Computed values

When a (11-20) thin film of MgIr<sub>2</sub>Zn<sub>6</sub> (about 7 Å thick ({10-10} on the underlying hexagonal axes), with In for the outermost Zn) is calculated with HSE06 hybrid DFT, the calculated E<sub>g</sub> is 0.0 eV.

We ran vdW-DF-cx on infinite-layer LaNiO<sub>2</sub> (at 5 GPa) and found that its calculated E<sub>g</sub> is 0.0 eV.